Compound & Space group & Case & Method & Remark & Result \\
\hline
(010)-oriented Sc$_6$Cu$_5$Zn surface & Cmmm & t$_{film}$ = 6.8 Å & SG4 & - & work function 3.46 eV \\
Al$_5$N$_2$As$_2$Sb & Cm & - & WC & doubtful: it includes the strain energy of another functional's geometry & energy of formation -0.54 eV per atom \\
MoPd$_5$Pt$_2$ & Pbam & - & r²SCAN & - & colour CIELAB (L*) 89; colour CIELAB (a*) 0.00; colour CIELAB (b*) 2; colour CIELAB (C*) 2 \\
AgHg2Br5 & Cm & - & r2SCAN+rVV10 & - & energy above hull 46 meV/atom; cohesive energy 1.98 eV/atom; density 6.41 g/cm³; formation energy with spin-orbit coupling -0.462 eV/atom \\
Ca$_3$Hf$_2$ZrP$_6$ & C2/m & - & r²SCAN & - & states at the Fermi level 0.11 per eV per atom \\
ScInS$_2$ & R-3m & - & HSE & - & volume 22.8 Å³ per atom \\
Rh4Zn3Sn & R-3m & - & r²SCAN & - & shear modulus 82 GPa; Young's modulus 216 GPa \\
Ti$_2$W$_2$CoPt$_3$Si$_8$ & C2/m & under 16 GPa pressure & GGA-PBEsol & - & calculated band gap 0.00 eV \\